| formula | space group | system | theory | remark | result |
|---|---|---|---|---|---|
| Cs$_3$F$_8$Mo | No. 36 | - | r2SCAN+U | - | per-atom electron population of the occupied Cs(5p) states 6.0; Cs 5p-band center vs. VBM (occupied states) -6.13 eV; per-atom electron population of the occupied Mo(4d) states 3.1; Mo 4d-band center vs. VBM (occupied states) -5.20 eV; per-atom electron population of the occupied F(2p) states 5.6; F 2p-band center vs. VBM (occupied states) -3.57 eV |
| P-4m2 AlInP2(100) [zincblende (110)] on P-4m2 Ga2AsP(112) [zincblende (110)], fit 4 | - | - | r2SCAN+rVV10 with dielectric-dependent hybrid r2SCAN band edges | not checked against measurements | valence-band edge of AlInP$_2$ above that of Ga$_2$AsP -0.47 eV; conduction-band edge of AlInP$_2$ above that of Ga$_2$AsP 0.06 eV |
| Ag$_5$F$_2$Se$_2$ | No. 12 | - | r²SCAN | - | average Bader volume per Ag atom 19.6 Å3; average Bader volume per Se atom 24.2 Å3; average Bader volume per F atom 12.8 Å3 |
| CTeTi$_2$ | No. 160 | - | r²SCAN | - | density of states at the Fermi level 0.23 per eV per atom |
| In4SnO8 | C2/m | - | PBEsol+D3 | doubtful: it relaxed to a cell whose proportions differ from the given one's by over 8% | volume 13.7 Å³ per atom |
| Ga$_2$PdPt$_5$ | No. 55 | - | r²SCAN | - | main component V$_{zz}$ of the EFG tensor at Pd -5.32 ×10²¹ V/m²; electric field gradient asymmetry η at the palladium nucleus 0.14; magnitude of e²qQ/h at the Pd site 84.8 MHz; highest ν$_{NQR}$(Pd) 25.4 MHz; main component V$_{zz}$ of the EFG tensor at Ga 0.22 ×10²¹ V/m²; electric field gradient asymmetry η at the gallium nucleus 0.95 |
| (101) OsPa$_2$ surface | No. 140 | - | r2SCAN+rVV10 | - | surface formation energy 2.08 J/m2 |
| ordered MgTe$_{0.2}$Se$_{0.8}$ | No. 156 | calculated at 300 K | r2SCAN+rVV10 | - | 3rd-order/2nd-order force ratio in percent for thermal displacements with classical statistics 22; percent of heat-carrying phonon scattering due to four-phonon processes 18; Wigner coherence term as a percentage of total κ$_L$ 2 |